Simulation summary

| formula | symmetry | method | result |
|---|---|---|---|
| NiCu3Cs2F10 | P-1 | r2SCAN+U | unit cell volume 245.1 Å³; number of atoms in the cell 16 |
| Pb2Tl5Pd | I4/m | r²SCAN | conventional cell volume (32 atoms) 909.8 Å³ |
| Mg3Al4Mo(HPO4)4(PO4)4·8H2O | P1 | r²SCAN | unit cell volume (Z = 1) 761.5 Å³ |
| Co3Ti2YSi3 | Amm2 | GGA-PBE | unit cell volume 255.2 Å³; number of atoms in the cell 18; volume per atom 14.18 Å³ |
| ScCuRb2Br6 | Fm-3m | r2SCAN+rVV10 | unit cell volume 1171 Å³; number of formula units Z 4; volume per atom 29.28 Å³ |
| In3AgTeSe4 | P1 | r2SCAN+rVV10 | volume of the conventional unit cell (9 atoms) 262.7 Å³ |
| AlInO3 | P63/mmc | DFT-LDA | volume of the conventional unit cell (10 atoms) 107.0 Å³ |
| CuFeO5As | C2/c | r²SCAN | volume of the conventional unit cell 367.0 Å³; number of atoms in the cell 32; volume per atom 11.47 Å³ |